Calculations on WICl2 (Fdd2, #43) with r2SCAN+U (remark: the magnetic order is undecided) yield a net magnetic moment of 0.00 μB per formula unit. With rev-vdW-DF2, we obtain for KMgH3 (Pm-3m) a magnetic moment of 0.00 μB/formula unit. Calculations on YbB6 (Pm-3m, #221) with PBEsol yield a total spin moment per formula unit of 0.00 μB. With r2SCAN, we obtain for HfTi3N4 (Pm-3m) a magnetic moment of 0.00 μB per formula unit. With PBE, we obtain for ZrCoH3 (Cmcm, #63) (remark: other calculations of this phase find no net moment) a magnetic moment of 0.72 μB per formula unit. Calculations on TbPt2In (P63/mmc) with r2SCAN (remark: 4f moments left out) yield a total spin moment of 0.00 μB per formula unit. With PBEsol, we obtain for Pb2FeBiO6 (Fm-3m) (remark: another spin order may be lower) a net magnetic moment per f.u. of 2.92 Bohr magnetons. With r2SCAN+rVV10, we obtain for PtSiS (Pbca, #61) a net magnetic moment of 0.00 μB/formula unit.